| crystal | space group | method | Pugh ratio (K/G) | longitudinal acoustic velocity [km s⁻¹] | shear wave velocity [km s⁻¹] | average acoustic velocity [km s⁻¹] | θ_Debye [K] | glass limit of κ_lat [W/m·K] |
|---|---|---|---|---|---|---|---|---|
| Sr3CoO5 | I4/mcm | r2SCAN+U | 1.76 | 5.52 | 3.14 | 3.49 | 424 | 1.1 |